Computed values

strontium carbonate (SrCO3) (P63mc)
functional: DFT (r2SCAN)
unit-cell volume: 130.0 Å³
number of formula units Z: 2

TiNi3SiGe (P-6m2)
functional: DFT (LDA)
cell volume (6 atoms): 71.46 Å³